At the Boltzmann equation in r2SCAN+U level, V<sub>2</sub>SrO<sub>5</sub> in No. 59 (temperature: 600) shows a mean width of the phonons, as a share of their frequency, at 600 K by the Boltzmann equation in r2SCAN+U of 3.30 % and a share of the lattice thermal conductivity that is tunnelling between modes at 600 K by the Boltzmann equation in r2SCAN+U of 10.88 %.